DFT results

## Li4Ni3Fe3Sn2O16 (space group Cm)
r²SCAN+U results
conventional cell volume: 565.0 Å³
number of atoms in the cell: 56
volume per atom: 10.09 Å³

## Hg2Zn2SeTe3 (space group P-4m2)
MACE-MPA-0 (machine-learned potential) results
conventional cell volume: 252.4 Å³
number of formula units Z: 1
volume per atom: 31.56 Å³

## SrTe (space group P63/mmc)
HSE06 results
conventional cell volume: 152.0 Å³
number of formula units Z: 2

## Cs2GeP2 (space group Ibam)
r2SCAN results
conventional cell volume (Z = 4): 693.4 Å³

## YTi2N3 (space group I4/mmm)
r2SCAN results
conventional cell volume (12 atoms): 135.7 Å³

## Hg2NBr (space group P63/mmc)
r²SCAN+D4 results
conventional cell volume: 431.7 Å³
number of atoms in the cell: 16

## IrRhGe4 (space group I41/amd)
r²SCAN+SOC results
conventional cell volume: 411.0 Å³
number of formula units Z: 4
volume per atom: 17.13 Å³

## ZrSi7C5Ge3 (space group Pm)
PET-OMat-S (machine-learned potential) results
conventional cell volume (Z = 1): 220.0 Å³

## Pd8Si (space group Pmmn)
r2SCAN results
conventional cell volume: 271.4 Å³
number of atoms in the cell: 18
volume per atom: 15.08 Å³

## BaBi2O (space group P-3m1)
r2SCAN results
conventional cell volume (8 atoms): 257.8 Å³

## Na3Ag2V2F13 (space group C2/m)
PBE+U results
conventional cell volume: 529.2 Å³
number of atoms in the cell: 40

## NbCu (space group P-6m2)
LDA results
conventional cell volume (2 atoms): 28.82 Å³

## CaIn4Zn2 (space group I4/mmm)
MACE-MPA-0 (machine-learned potential) results
conventional cell volume (14 atoms): 342.5 Å³

## BeCd3TeS3 (space group R3m)
PBEsol results
remark: doubtful: two programs disagree under PBEsol
conventional cell volume (hexagonal axes, 24 atoms): 568.1 Å³
volume per atom: 23.67 Å³

## MoReS3Se (space group P3m1)
r²SCAN+rVV10 results
conventional cell volume (6 atoms): 110.1 Å³

## Sn7WO16 (space group C2)
r²SCANh results
conventional cell volume: 564.0 Å³
number of atoms in the cell: 48

## Co2AlGe2 (space group P-3m1)
r2SCAN results
conventional cell volume (Z = 1): 66.17 Å³
volume per atom: 13.23 Å³

## YPtSb (space group F-43m)
PBEsol results
conventional cell volume: 278.4 Å³
number of formula units Z: 4

## MgAl2GeN4 (space group Pmn21)
r²SCAN+rVV10 results
conventional cell volume: 175.8 Å³
number of formula units Z: 2

## BaSrHf2O6 (space group R3m)
BEEF-vdW results
remark: doubtful
conventional cell volume (hexagonal axes): 437.1 Å³
number of formula units Z: 3
volume per atom: 14.57 Å³

## TiPtCu2 (space group I4/mmm)
PET-OMAD-S (machine-learned potential) results
conventional cell volume: 106.3 Å³
number of formula units Z: 2
volume per atom: 13.29 Å³

## Mg4Pd5Cu (space group P4/mmm)
r2SCAN results
conventional cell volume: 151.2 Å³
number of atoms in the cell: 10
volume per atom: 15.12 Å³

## Fe2O3 (space group R-3c)
r2SCAN results
remark: doubtful: two programs disagree under PBEsol
conventional cell volume (hexagonal axes, 30 atoms): 259.3 Å³

## Tl2HfBr5I (space group I4mm)
rev-vdW-DF2 results
conventional cell volume (18 atoms): 601.0 Å³